At the MACE-MPA-0 (machine-learned potential) level, Ti$_{4}$Ru$_{2}$Fe$_{4}$Ir$_{2}$Zn$_{3}$Ga in Fmm2 shows a polycrystalline shear wave velocity of 2.844 km s⁻¹ and a Debye temperature from elastic constants of 396.5 K.

At the r2SCAN level, Zr$_{2}$MoGa in P4/mmm shows a plasma frequency of 4.31 eV, an rms electron group velocity at E$_{F}$ of 5.07 ×10⁵ m/s, a figure of merit ρ$_{0λ}$ of 14.1 ×10⁻¹⁶ Ω m², a smallest intraband plasma frequency of 3.66 eV, a largest principal plasma frequency of 5.37 eV and a resistivity–mean free path product along the best axis of 9.32 ×10⁻¹⁶ Ω m².